Computed values

Q: What does r2SCAN+rVV10 give for Sn3MoS4Se4 (P3m1, No. 156)?
A: The unit-cell volume (12 atoms) is 282.0 Å³ and the volume per atom is 23.50 Å³.

Q: What does hybrid DFT (HSE06) give for GaRuH6 (R-3, No. 148) (remark: doubtful: it relaxed to a cell whose proportions differ from the given one's by over 8%)?
A: The unit-cell volume (hexagonal axes) is 198.9 Å³ and the number of formula units Z is 3.

Q: What does DFT (PBEsol) give for SnGe4Se4Te (R3m, No. 160)?
A: The unit-cell volume (hexagonal axes) is 708.2 Å³ and the number of formula units Z is 3.

Task: estimate the DFT (r2SCAN) result for MoEu2CaO6 (P21/c, No. 14).
Answer: unit-cell volume (20 atoms) 268.8 Å³ and volume per atom 13.44 Å³